First-principles data

crystal  functional  remark  result
amorphous Sc0.9Ga0.1O1.5 on GaN  r2SCAN with hybrid band edges  a learned potential made the glass  ΔEv (barrier for holes from GaN into Sc0.9Ga0.1O1.5) 1.002 eV
MoNi on amorphous Al2O3  r2SCAN with HSE06 band edges  a learned potential made the glass; doubtful  hole Schottky barrier 4.02 eV
amorphous HfSiO4/Al3Ag interface  r2SCAN with HSE06 band edges  a learned potential made the glass; doubtful  hole Schottky barrier 4.94 eV